Ba2Sr2AsSbBr2 [P2/m]
functional: r2SCAN meta-GGA
conventional cell volume (8 atoms): 307.7 Å³
volume per atom: 38.47 Å³

RhPSe [Pmn21]
functional: r2SCAN meta-GGA
conventional cell volume (6 atoms): 101.8 Å³

Be2Ir [I4/mmm]
functional: r2SCAN meta-GGA
conventional cell volume: 60.30 Å³
number of formula units Z: 2

La4SbTe2Se [P2/m]
functional: r2SCAN meta-GGA
conventional cell volume: 264.7 Å³
number of atoms in the cell: 8
volume per atom: 33.08 Å³

Li2Si [R-3m]
functional: r2SCAN meta-GGA
conventional cell volume (hexagonal axes): 301.9 Å³
number of atoms in the cell: 18
volume per atom: 16.77 Å³

TaZrSi [P4/nmm]
functional: HSE06 hybrid DFT
conventional cell volume: 108.3 Å³
number of atoms in the cell: 6
volume per atom: 18.06 Å³

Sn2CdMgO6 [R3]
functional: RPBE
conventional cell volume (hexagonal axes): 387.6 Å³
number of atoms in the cell: 30
volume per atom: 12.92 Å³

CaY4Pd15 [P4/mmm]
functional: r2SCAN meta-GGA
conventional cell volume (Z = 1): 343.2 Å³
volume per atom: 17.16 Å³